{"formula": "SrPbS2", "sg": "I41/amd", "xc": "r²SCAN", "ρ [g/cm^3]": 5.49, "cohesive energy (E_coh) [eV/atom]": 4.20}
{"formula": "NbTa₃C₂S₄", "sg": "#156", "xc": "optB86b-vdW", "ρ [g/cm^3]": 8.21, "energy above the lowest-energy combination of other phases [meV/atom]": 1, "DOS at the Fermi level [per eV per atom]": 0.28}
{"formula": "InMoI2Br4", "sg": "Pmma", "xc": "r²SCAN+U+rVV10", "ρ [g/cm^3]": 4.81}
{"formula": "Zn₃PI₃", "sg": "#144", "measured": "Zn3PI3 (disordered defect zincblende, F-43m): density 4.87 g/cm³", "xc": "r²SCAN+rVV10", "ρ [g/cm^3]": 4.92, "energy above the lowest-energy combination of other phases [meV/atom]": 8, "cohesive energy (E_coh) [eV/atom]": 2.38}
{"formula": "V₂CsHS₂", "sg": "#63", "xc": "r²SCAN+rVV10", "ρ [g/cm^3]": 3.18, "energy above the lowest-energy combination of other phases [meV/atom]": 454, "cohesive energy (E_coh) [eV/atom]": 3.87}
{"formula": "CsLi3F4", "sg": "P-62c", "xc": "r²SCAN", "ρ [g/cm^3]": 3.11, "energy above the lowest-energy combination of other phases [meV/atom]": 44, "cohesive energy (E_coh) [eV/atom]": 4.17}
{"formula": "LaNi", "sg": "Cmcm", "xc": "r²SCAN", "ρ [g/cm^3]": 7.22, "energy above the lowest-energy combination of other phases [meV/atom]": -16, "cohesive energy (E_coh) [eV/atom]": 4.56, "DOS at the Fermi level [per eV per atom]": 0.79}
{"formula": "HgCsI₃", "sg": "#62", "xc": "r²SCAN+rVV10", "ρ [g/cm^3]": 5.55, "energy above the lowest-energy combination of other phases [meV/atom]": 11, "cohesive energy (E_coh) [eV/atom]": 2.10}
{"formula": "La2CoCrO6", "sg": "Fm-3m", "xc": "r²SCAN", "ρ [g/cm^3]": 7.17, "energy above the lowest-energy combination of other phases [meV/atom]": 35, "cohesive energy (E_coh) [eV/atom]": 6.15}
{"formula": "IrScBa₂O₆", "sg": "#225", "xc": "r²SCAN", "ρ [g/cm^3]": 7.47, "energy above the lowest-energy combination of other phases [meV/atom]": -76, "cohesive energy (E_coh) [eV/atom]": 5.87, "DOS at the Fermi level [per eV per atom]": 0.28}
{"formula": "Tm₃O₄Br", "sg": "#63", "xc": "GGA-PBE", "ρ [g/cm^3]": 8.08, "energy above the lowest-energy combination of other phases [meV/atom]": 5}
{"formula": "NiRb₂F₅", "sg": "#123", "xc": "r²SCAN+U", "ρ [g/cm^3]": 3.75, "energy above the lowest-energy combination of other phases [meV/atom]": -9}
{"formula": "lead diformate", "sg": "#18", "xc": "r²SCAN", "ρ [g/cm^3]": 4.18, "energy above the lowest-energy combination of other phases [meV/atom]": 146, "cohesive energy (E_coh) [eV/atom]": 4.82}
{"formula": "Li3LaCrN3", "sg": "R-3", "xc": "r²SCAN+rVV10", "ρ [g/cm^3]": 4.74, "energy above the lowest-energy combination of other phases [meV/atom]": 32, "cohesive energy (E_coh) [eV/atom]": 4.33}
{"formula": "CoV2Se4", "sg": "C2/m", "xc": "r²SCAN", "ρ [g/cm^3]": 5.99, "cohesive energy (E_coh) [eV/atom]": 4.25}
{"formula": "Be₃Pd₂Ni", "sg": "#164", "xc": "r²SCAN", "ρ [g/cm^3]": 7.98, "energy above the lowest-energy combination of other phases [meV/atom]": 35, "cohesive energy (E_coh) [eV/atom]": 4.54, "DOS at the Fermi level [per eV per atom]": 0.49}
{"formula": "Os₄Na₃O₁₂", "sg": "#166", "xc": "r²SCAN", "ρ [g/cm^3]": 6.53, "energy above the lowest-energy combination of other phases [meV/atom]": 37, "cohesive energy (E_coh) [eV/atom]": 5.00, "DOS at the Fermi level [per eV per atom]": 0.35}
{"formula": "Bi₂PtSc₄", "sg": "#140", "xc": "r²SCAN", "ρ [g/cm^3]": 7.65, "cohesive energy (E_coh) [eV/atom]": 4.68}
{"formula": "Fe2OCl2", "sg": "I4/mmm", "xc": "r²SCAN+U", "ρ [g/cm^3]": 3.53, "energy above the lowest-energy combination of other phases [meV/atom]": 60}
{"formula": "AgCsTe", "sg": "#129", "xc": "r²SCAN+rVV10", "ρ [g/cm^3]": 5.86, "energy above the lowest-energy combination of other phases [meV/atom]": 36}
{"formula": "hexagonal magnesium boronitride", "measured": "density 2.4 g/cm³ (hexagonal, Mg3BN3(I), low-pressure phase, calculated from lattice parameters)", "xc": "GGA-PBEsol", "ρ [g/cm^3]": 2.40}
{"formula": "SnAuLa", "sg": "#189", "xc": "r²SCAN", "ρ [g/cm^3]": 9.70, "energy above the lowest-energy combination of other phases [meV/atom]": 121, "cohesive energy (E_coh) [eV/atom]": 4.37, "DOS at the Fermi level [per eV per atom]": 0.51}
{"formula": "AlKS₂", "sg": "#119", "xc": "GGA-PBE", "ρ [g/cm^3]": 2.33, "energy above the lowest-energy combination of other phases [meV/atom]": 45, "cohesive energy (E_coh) [eV/atom]": 3.84}
{"formula": "Ca2Ni5B4", "sg": "C2/m", "xc": "r²SCAN", "ρ [g/cm^3]": 5.28, "cohesive energy (E_coh) [eV/atom]": 5.10, "DOS at the Fermi level [per eV per atom]": 0.39}
{"formula": "CrRbCl₃", "sg": "#15", "xc": "r²SCAN+rVV10", "ρ [g/cm^3]": 3.15, "energy above the lowest-energy combination of other phases [meV/atom]": 16, "cohesive energy (E_coh) [eV/atom]": 3.54}
{"formula": "Rb2PdSe2", "sg": "Immm", "xc": "r²SCAN+rVV10", "ρ [g/cm^3]": 5.01, "energy above the lowest-energy combination of other phases [meV/atom]": -53, "cohesive energy (E_coh) [eV/atom]": 3.35}
{"formula": "AuCu3-type In₃Sc", "sg": "#221", "measured": "a = 4.477 Å (Cu3Au type)", "xc": "GGA-PBEsol", "ρ [g/cm^3]": 7.308, "⟨dNN⟩ [Å]": 3.151, "lattice parameter along the a axis [Å]": 4.456, "mean bond length between the Sc site and its 12 nearest neighbours [Å]": 3.151}
{"formula": "Ti6Bi2N", "sg": "P-3m1", "xc": "r²SCAN", "ρ [g/cm^3]": 7.92, "cohesive energy (E_coh) [eV/atom]": 4.75, "DOS at the Fermi level [per eV per atom]": 0.88}
{"formula": "B₂PN", "sg": "#122", "xc": "r²SCAN", "ρ [g/cm^3]": 3.21, "energy above the lowest-energy combination of other phases [meV/atom]": 470, "cohesive energy (E_coh) [eV/atom]": 5.60}
{"formula": "Cu₃Dy₂CsS₅", "sg": "#36", "xc": "r²SCAN", "ρ [g/cm^3]": 5.71}
{"formula": "AlPt₂Tb", "sg": "#166", "xc": "GGA-PBE", "ρ [g/cm^3]": 13.13, "energy above the lowest-energy combination of other phases [meV/atom]": -2, "DOS at the Fermi level [per eV per atom]": 0.32}
{"formula": "MoFe₉O₁₆", "sg": "#156", "xc": "r²SCAN+U", "ρ [g/cm^3]": 4.98}